Computed values

At the r2SCAN level, tetragonal SnFe5Sc2B2 (space group P4/mbm, no. 127) shows a V/N of 12.9 Å³/atom. According to r2SCAN, monoclinic In2CaF8 (space group C2/m, no. 12) has a ΔHf of -3.16 eV/atom. At the r2SCAN+rVV10 and r2SCAN level, monoclinic antimony triselenide (space group P2_1/c, no. 14) shows a Fröhlich α (electrons) of 0.643, an Eb (electron polaron) of 13 meV, an electron polaron effective mass of 0.42 mₑ, a hole Fröhlich coupling constant of 0.797, a polaron binding energy Ep (holes) of 16 meV and a polaron-renormalised hole mass of 0.62 mₑ. At the r2SCAN+rVV10 level, triclinic SiAsS (space group P-1, no. 2) (evaluated at temperature T = 600 K) shows a median group velocity of heat-carrying phonons along the direction of lowest thermal conductivity of 1.2 km/s and a median τph (heat carriers, lowest-κ direction) of 9.5 ps. At the r2SCAN level, cubic CoMn3Hf2 (space group P4_332, no. 212) shows a bulk modulus B0 of 121 GPa. According to HSE06, the (11-20) surface of MgZn7O8 (space group P3m1) (ending in Zn4O4 over MgZn3O4, from the bulk band edges) has a surface electron affinity (EA) of 4.31 eV. According to r2SCAN + SOC, monoclinic BiYO4 (space group P2_1/c, no. 14) (remark: The undoped crystal's own electrons and holes change the coefficient by 10 μV/K or more up to 10¹⁸ per cm³ at 900 K, and the second set's often at heavier doping and lower temperature too. Those values hang on the gap, and on giving electrons and holes the same relaxation time. r2SCAN usually makes a gap too narrow. HSE06 gives these bands a gap of 2.29 eV; The holes are so heavy that they may hop rather than move in bands, which the calculation assumes) has a thermoelectric power of the undoped crystal at 900 K of -698 μV K⁻¹. At the r2SCAN level, trigonal Hf3ScC2Se2 (space group P3m1, no. 156) shows a V/N of 15.9 Å³/atom. According to r2SCAN + SOC, monoclinic C8H18N3S3V (space group P2_1, no. 4) has a valence-band spin splitting Δv of 0.00 meV and a magnitude of the conduction-band spin splitting of 0.00 meV. According to dielectric-dependent PBE0, the Si3N4–GaN interface (remark: a learned potential made the glass) has a calculated insulator band gap of 4.66 eV. According to Boltzmann equation in r2SCAN, orthorhombic Be2ZnS3 (space group Cmc2_1, no. 36) (temperature: 300) has a κl,avg at T = 300 K (r²SCAN) of 23.9 W/(m K), a smallest principal value of the lattice thermal conductivity tensor at 300 K from the Boltzmann transport equation with r²SCAN of 21.68 W/(m K), a ratio of κL in the most conductive direction to that in the least conductive at 300 K (Boltzmann transport, r²SCAN) of 1.24, an average phonon broadening relative to mode frequency at 300 K from the BTE with the r2SCAN functional of 0.61 % and a ratio of coherence conductivity κc to total lattice thermal conductivity κL at 300 K (BTE with the r2SCAN functional) of 0.74 %. At the r2SCAN level, tetragonal AlCrP (space group I4mm, no. 107) shows a B/G of 1.12, a longitudinal acoustic velocity of 8.59 km/s, a transverse wave speed cT of 5.49 km/s, a Debye velocity of 6.03 km/s, a T_Debye of 781 K and a glass limit of κ_lat of 2.1 W/(m K).